HfTi₂Zn (space group P4/mmm) / GGA-PBEsol / volume of the unit cell 68.55 Å³ / number of formula units Z 1
Cu₂TlAlS₃Se (space group P1) / LDA / volume of the unit cell (8 atoms) 160.6 Å³
NaCeO₂ (space group I4₁/amd) / r2SCAN+U / volume of the unit cell 251.7 Å³ / number of atoms in the cell 16 / volume per atom 15.73 Å³
HfSnPt₂S₈ (space group C2/m) / PBE+D3(BJ) / volume of the unit cell (Z = 2) 483.7 Å³
MgHg₄S₄Se (space group R3m) / PBEsol+D3(BJ) / volume of the unit cell (hexagonal axes) 759.9 Å³ / number of formula units Z 3
PdPtGeSi (space group Pm) / PET-MAD-S 1.6 (machine-learned potential) / volume of the unit cell (Z = 2) 124.9 Å³ / volume per atom 15.62 Å³
MgCrPt2 (space group P4/mmm) / r²SCAN / volume of the unit cell 60.64 Å³ / number of formula units Z 1
La₂MgNi₂ (space group P4/mbm) / r²SCAN / volume of the unit cell 226.5 Å³ / number of formula units Z 2 / volume per atom 22.65 Å³
Sc₂BiAl₃O₉ (space group Cmmm) / MACE-MPA-0 (machine-learned potential) / volume of the unit cell 307.9 Å³ / number of atoms in the cell 30
Ga₃Al₂Sb₃As₂ (space group R3m) / MACE-MPA-0 (machine-learned potential) / volume of the unit cell (hexagonal axes, 30 atoms) 817.1 Å³
yttrium(III) oxide (space group R-3c) / SevenNet-l3i5 (machine-learned potential) / volume of the unit cell (hexagonal axes) 448.9 Å³ / number of atoms in the cell 30
TlNiInI6 (space group P312) / r2SCAN+U / volume of the unit cell (Z = 1) 362.8 Å³
SnO(SO₄) (space group C2/c) / r²SCAN / volume of the unit cell (28 atoms) 369.0 Å³
CoMn₂Fe₃O₈ (space group R-3m) / r²SCAN / volume of the unit cell (hexagonal axes, Z = 3) 441.8 Å³ / volume per atom 10.52 Å³
LaCo₄Si₄ (space group I4/m) / r²SCAN / volume of the unit cell 256.1 Å³ / number of formula units Z 2 / volume per atom 14.23 Å³
VPtS₂Se₂ (space group C2/m) / rVV10 / volume of the unit cell 245.0 Å³ / number of formula units Z 2 / volume per atom 20.41 Å³
Na₂BaSbH (space group P4/mbm) / HSEsol / volume of the unit cell (10 atoms) 266.2 Å³ / volume per atom 26.62 Å³
NaAgCO₃ (space group P6₃/mmc) / GGA-PBE / volume of the unit cell 157.8 Å³ / number of atoms in the cell 12
Li₄VI₆F (space group Cm) / r2SCAN+U+rVV10 / volume of the unit cell 700.1 Å³ / number of formula units Z 2
Mo₆CuAg (space group Pm-3) / BEEF-vdW / volume of the unit cell (8 atoms) 125.0 Å³
Sn₂SiGe₃ (space group P3m1) / GGA-PBEsol / volume of the unit cell 156.3 Å³ / number of atoms in the cell 6
Na₂BaSe₂ (space group Pnma) / r2SCAN+rVV10 / volume of the unit cell (20 atoms) 572.4 Å³ / volume per atom 28.62 Å³
Sc₂CuAs (space group P2₁/m) / r²SCAN / volume of the unit cell 146.3 Å³ / number of atoms in the cell 8 / volume per atom 18.29 Å³
CaWN2 (space group P-6m2) / r²SCAN / volume of the unit cell (Z = 1) 44.68 Å³